## O2Si [Cmc21, #36]
r2SCAN results
linear strain along a (%) per 1% increase in volume: 0.12
percent change in lattice parameter b per 1% change in volume: 0.39
per cent change in c-axis length for a unit-cell volume change of 1 per cent: 0.49

## K2PdO2 (potassium palladium oxide) [Immm, #71]
r2SCAN results
linear strain along a (%) per 1% increase in volume: 0.15
percent change in lattice parameter b per 1% change in volume: 0.32
per cent change in c-axis length for a unit-cell volume change of 1 per cent: 0.53

## GaLaOSe2 [Pca21, #29]
r2SCAN results
linear strain along a (%) per 1% increase in volume: 0.32
percent change in lattice parameter b per 1% change in volume: 0.42
per cent change in c-axis length for a unit-cell volume change of 1 per cent: 0.27

## CuCdVO4 (copper cadmium vanadium oxide) [Cmcm, #63]
r2SCAN results
linear strain along a (%) per 1% increase in volume: 0.37
percent change in lattice parameter b per 1% change in volume: 0.55
per cent change in c-axis length for a unit-cell volume change of 1 per cent: 0.08

## Ba3Ta2O7 (barium tantalum oxide) [I4/mmm, #139]
r2SCAN results
linear strain along a (%) per 1% increase in volume: 0.30
per cent change in c-axis length for a unit-cell volume change of 1 per cent: 0.41

## kagome-staircase Mn3O8V2
r2SCAN+U results
linear strain along a (%) per 1% increase in volume: 0.40
percent change in lattice parameter b per 1% change in volume: 0.29
per cent change in c-axis length for a unit-cell volume change of 1 per cent: 0.31

## AlAsGaP [R3m, #160]
r2SCAN results
linear strain along a (%) per 1% increase in volume: 0.34
per cent change in c-axis length for a unit-cell volume change of 1 per cent: 0.33

## ScAlN2 (scandium aluminum nitride) [Pmc21, #26]
r2SCAN results
linear strain along a (%) per 1% increase in volume: 0.11
percent change in lattice parameter b per 1% change in volume: -0.06
per cent change in c-axis length for a unit-cell volume change of 1 per cent: 0.94